crystal & symmetry & functional & result \\
\hline
B19 VPt & Pmma & r2SCAN+D3(BJ) & volume of the unit cell (4 atoms) 55.20 Å³ \\
monoclinic PuFr2O2Cl4 & C2/m & r2SCAN+rVV10 & cell volume V (18 atoms) 530.8 Å³; volume per atom 29.49 Å³ \\
CuHg2GaTe4 & I-4 & r²SCAN & volume of the conventional unit cell 497.7 Å³; number of atoms in the cell 16 \\
LiCa2GeN3 & C2/c & r²SCAN & volume of the conventional unit cell 745.4 Å³; number of atoms in the cell 56 \\
tetragonal Ti2LaBaS5 & P4/mmm & SevenNet-l3i5 (machine-learned potential) & unit cell volume 204.3 Å³; number of atoms in the cell 9 \\
monoclinic CdSbTe2Cl & C2/m & HISS & volume of the conventional unit cell (20 atoms) 638.7 Å³ \\
monoclinic ordered PbS0.4Se0.4Te0.2 & C2/m & PBEsol & cell volume (20 atoms) 563.9 Å³ \\
cubic Cu4NbIn & F-43m & HSE06 & volume of the unit cell (24 atoms) 346.3 Å³ \\
tetragonal Mn4Li5Sb4 & P4mm & r²SCAN & cell volume (13 atoms) 269.5 Å³; volume per atom 20.73 Å³ \\
orthorhombic BaCl2 & - & PBE+D3(BJ) & cell volume V 359.1 Å³; number of formula units Z 4; volume per atom 29.92 Å³ \\
HfZrN2 & R-3m & r²SCAN & unit cell volume (hexagonal axes) 142.1 Å³; number of formula units Z 3 \\
SnSeS & P4/mbm & SevenNet-l3i5 (machine-learned potential) & volume of the conventional unit cell 297.6 Å³; number of atoms in the cell 12 \\
tetragonal Pt2RhTi3 & P4/mmm & r²SCAN & unit cell volume 90.58 Å³; number of atoms in the cell 6; volume per atom 15.10 Å³ \\
Na2CdSnTe4 & I-4 & r2SCAN+SOC & volume of the conventional unit cell 614.8 Å³; number of atoms in the cell 16; volume per atom 38.43 Å³ \\
tetragonal Ag2MgGeSe4 & I-4 & r2SCAN+D3(BJ)-ATM & conventional cell volume (Z = 2) 407.7 Å³ \\
rhombohedral ZnCd4O5 & R-3m & PBEsol & cell volume V (hexagonal axes) 370.5 Å³; number of formula units Z 3 \\
Zr2AgAl & P4/mmm & PBEsol & unit-cell volume 75.17 Å³; number of formula units Z 1 \\
tetragonal Mg2Rb3H7 & I4/mmm & r²SCAN & cell volume 379.9 Å³; number of formula units Z 2 \\
monoclinic ordered Hg0.5Zn0.5Se & Cm & BEEF-vdW & unit cell volume 222.4 Å³; number of atoms in the cell 8 \\
tetragonal PbGe3 & P-4m2 & OFR2 & conventional cell volume (4 atoms) 106.1 Å³ \\
monoclinic ZnMgSrN2 & P2/c & MACE-MPA-0 (machine-learned potential) & unit cell volume 282.8 Å³; number of formula units Z 4; volume per atom 14.14 Å³ \\
rhombohedral PtCoGeSi3 & R3m & r2SCAN-L & volume of the unit cell (hexagonal axes) 268.1 Å³; number of atoms in the cell 18 \\
Sb3O4I & P4/mmm & r²SCAN & unit cell volume 142.2 Å³; number of formula units Z 1 \\
orthorhombic Sc4OSe3 & Cmmm & MACE-MPA-0 (machine-learned potential) & unit cell volume (Z = 2) 293.3 Å³ \\
tetragonal PbGe2SeTe2 & I4/mmm & PET-OMat-S (machine-learned potential) & unit cell volume 339.1 Å³; number of formula units Z 2; volume per atom 28.26 Å³ \\
LiIr & P-6m2 & revTPSS & unit cell volume (Z = 1) 26.37 Å³ \\
rhombohedral InZr2As & R3m & r²SCAN & unit cell volume (hexagonal axes, 12 atoms) 270.1 Å³; volume per atom 22.51 Å³ \\
orthorhombic Si2O3NH & I2_12_12_1 & r2SCAN+rVV10 & conventional cell volume (56 atoms) 812.6 Å³ \\
CuAu2Sn4 & C2/m & r²SCAN & unit cell volume (14 atoms) 315.1 Å³ \\
orthorhombic HfLiScSe4 & Imma & HSE06 & cell volume V 676.0 Å³; number of atoms in the cell 28 \\
trigonal Al3NPAs & P3m1 & PET-MAD-S 1.6 (machine-learned potential) & unit-cell volume (6 atoms) 105.7 Å³ \\
rhombohedral TiSrO3 & R-3c & TPSS & unit cell volume (hexagonal axes, Z = 6) 363.2 Å³ \\